{"compound": "tetragonal HfRh2Fe", "space_group": "P4/mmm, tetragonal", "method": "r²SCAN", "remark": "not the ground state", "net magnetic moment [μB/formula unit]": 3.78}